At the r2SCAN meta-GGA level, cubic ScHfPd2 (#225) shows a unit cell volume of 288.3 Å³ and a number of formula units Z of 4.

At the r²SCAN+D3(BJ) level, hexagonal ReMo3Se8 (#187) shows a volume of the conventional unit cell of 245.0 Å³ and a number of atoms in the cell of 12.

At the r2SCAN meta-GGA level, cubic Hf8Zr13Nb6N27 (#225) shows a conventional cell volume (Z = 4) of 2512 Å³.

At the GGA-PBEsol level, monoclinic Sc2SbSe (#12) shows a cell volume (8 atoms) of 175.6 Å³ and a volume per atom of 21.95 Å³.

According to HISS, monoclinic Cs3RbAu2HCl (#6) has a unit cell volume of 342.3 Å³ and a number of atoms in the cell of 8.

At the PET-OMat-S (machine-learned potential) level, monoclinic LiCo2S2O2 (#8) shows a unit cell volume of 347.2 Å³ and a number of formula units Z of 4.

At the PET-OMAD-S (machine-learned potential) level, hexagonal In2Bi (#191) shows a unit cell volume (3 atoms) of 83.05 Å³.

According to r2SCAN meta-GGA, tetragonal Ni8Al2P (#139) has a conventional cell volume (22 atoms) of 244.9 Å³.

According to r2SCAN meta-GGA, tetragonal Ta2SiC (#123) has a unit cell volume (4 atoms) of 55.92 Å³.

At the r2SCAN meta-GGA level, monoclinic K3NpZr2S6 (#12) shows a unit cell volume (24 atoms) of 577.9 Å³ and a volume per atom of 24.08 Å³.

At the GGA-PBE level, monoclinic Cu2InAlO4 (#10) shows a cell volume of 97.59 Å³, a number of formula units Z of 1 and a volume per atom of 12.20 Å³.

At the r²SCAN+rVV10 level, trigonal Ge6SSeTe4 (#156) shows a volume of the unit cell (12 atoms) of 302.6 Å³ and a volume per atom of 25.22 Å³.

At the vdW-DF2 level, orthorhombic ZrHf2O (#65) shows a cell volume V of 147.5 Å³ and a number of atoms in the cell of 8.

According to r²SCANh, trigonal BaAl2O4 (#162) has a unit cell volume of 201.6 Å³, a number of atoms in the cell of 14 and a volume per atom of 14.40 Å³.

At the PET-OMat-S (machine-learned potential) level, tetragonal LaRuFeSi2 (#119) shows a unit cell volume (10 atoms) of 171.7 Å³.

At the GGA-PBEsol level, cubic ZrTiMn4 (#216) shows a unit-cell volume of 313.4 Å³ and a number of atoms in the cell of 24.

According to r2SCAN meta-GGA, tetragonal IrRuNi2Si2 (#99) (remark: doubtful: the cells may be in different spin or electronic states, so their differences needn't come from the stated change) has a unit cell volume (6 atoms) of 73.39 Å³ and a volume per atom of 12.23 Å³.

At the r2SCAN meta-GGA level, orthorhombic Zr2CuP (#38) shows a volume of the conventional unit cell (8 atoms) of 136.7 Å³.

According to r2SCAN meta-GGA, hexagonal W3Mo4C5 (#187) has a volume of the conventional unit cell of 137.3 Å³ and a number of atoms in the cell of 12.

At the GGA-PBE level, tetragonal SnO2 (#137) shows a cell volume V of 71.43 Å³ and a number of atoms in the cell of 6.

At the r2SCAN meta-GGA level, orthorhombic Li3Pd3InGa2Ge3 (#55) shows a volume of the conventional unit cell (Z = 4) of 780.0 Å³.

According to GGA-PBE, tetragonal TiZrC2 (#123) has a cell volume V of 46.96 Å³ and a number of atoms in the cell of 4.

According to SevenNet-0 (machine-learned potential), tetragonal LaPtPb2 (#129) (remark: doubtful: it relaxed to a cell whose proportions differ from the given one's by over 8%) has a unit cell volume (8 atoms) of 219.8 Å³.

At the GGA-PBEsol level, trigonal PbGe2SSe2 (#156) shows a conventional cell volume of 274.7 Å³ and a number of formula units Z of 2.

According to HSE06 hybrid DFT, monoclinic Co2Pt2Ni5 (#12) (remark: doubtful: it relaxed to a cell whose proportions differ from the given one's by over 8%) has a conventional cell volume (Z = 2) of 227.9 Å³.

At the r2SCAN meta-GGA level, rhombohedral BaRh2Ga (#166) shows a volume of the conventional unit cell (hexagonal axes) of 285.2 Å³ and a number of atoms in the cell of 12.

According to GGA-PBEsol, orthorhombic Al5PSb4 (#44) has a cell volume V of 543.4 Å³, a number of formula units Z of 2 and a volume per atom of 27.17 Å³.

At the r2SCAN meta-GGA level, perovskite ErNiO3 (#62) shows a volume of the unit cell (20 atoms) of 205.8 Å³.

According to WC, hexagonal ZnTe (#186) has a cell volume V (4 atoms) of 111.1 Å³.

At the r2SCAN meta-GGA level, akimotoite (MgSiO3) (R-3) shows a cell volume (hexagonal axes, 30 atoms) of 262.8 Å³.

According to r²SCAN+rVV10, HgGa2Se2S2 (P-4m2) has a cell volume V (Z = 1) of 171.4 Å³.

According to GGA-PBEsol, Pt2B (P63/mmc) has a cell volume (Z = 2) of 75.30 Å³.